DFT results

According to r2SCAN+rVV10, UH12C8O6 (001) (space group P-1, No. 2) (terminated by half a plane of U, with O beneath, from the bulk band edges) has a CBM depth below vacuum of 3.04 eV. According to r2SCAN+rVV10, Sr5As3H (0001) (space group P63/mcm, No. 193) (terminated by half a plane of Sr2H, with Sr3As3 beneath, from the bulk band edges) has a CBM depth below vacuum of 1.29 eV. At the HSE level, scheelite-type lanthanum arsenate (101) (La-terminated, with O beneath, from the bulk band edges) shows a CBM depth below vacuum of 0.40 eV. According to rev-vdW-DF2, a sheet of BiSbS2I2 (space group Pmn21) (1 layer) has a CBM depth below vacuum of 4.17 eV. At the r²SCAN level, MgScAlO4 (11-20) (space group R3m, No. 160) (MgScAlO4-terminated, with MgScAlO4 beneath, from the bulk band edges) shows a CBM depth below vacuum of 0.84 eV. According to r²SCAN, double perovskite Sr2YbSbO6 (001) (terminated by 2 O, with YbSb beneath, from the bulk band edges) has a CBM depth below vacuum of 4.44 eV. At the HSE level, the (001) surface of Y3TaO7 (space group Cmcm) (ending in 2 O over YTa, from the bulk band edges) shows a CBM depth below vacuum of 1.57 eV. At the HSE level, Ca2PtO4 (010) (space group Pbam, No. 55) (Ca-terminated, with O beneath, from the bulk band edges) shows a CBM depth below vacuum of 2.06 eV. According to HSE, Sr2PdO3 (110) (space group Immm, No. 71) (O-terminated, with Sr2PdO2 beneath, from the bulk band edges) has a CBM depth below vacuum of 4.08 eV. According to HSE, the (01-12) surface of LiBiF6 (space group R-3) (ending in half a plane of F over 2 F and LiBi, from the bulk band edges) has a CBM depth below vacuum of 7.14 eV. According to r2SCAN+rVV10, BaZnCl4 (010) (space group Pbcn, No. 60) (terminated by 2 Cl, with Zn beneath, from the bulk band edges) has a CBM depth below vacuum of 2.51 eV. According to r²SCAN, elpasolite-type (NH4)2NaInF6 (110) (terminated by 2 F, with 2 H beneath, from the bulk band edges) has a CBM depth below vacuum of 2.72 eV. According to r²SCAN, the (102) surface of PrZnSbO (space group P4/nmm) (ending in ZnO over Sb, from the bulk band edges) (remark: 4f levels left out) has a CBM depth below vacuum of 3.40 eV. According to HSE, the (101) surface of Ba2ZnS3 (space group Pnma) (ending in half a plane of Zn over 2 S, from the bulk band edges) has a CBM depth below vacuum of 2.76 eV. At the r2SCAN+rVV10 level, C2H6KN4O4P (110) (space group Fdd2, No. 43) (H-terminated, with O, N, C (out of CH2), 2 H (out of CH2), H, ON, OH2, 2 N and O beneath, from the bulk band edges) shows a CBM depth below vacuum of 1.02 eV. At the SCAN+rVV10 level, RaCoO6At (11-20) (space group P312, No. 149) (10.4 Å film) shows a CBM depth below vacuum of 5.13 eV.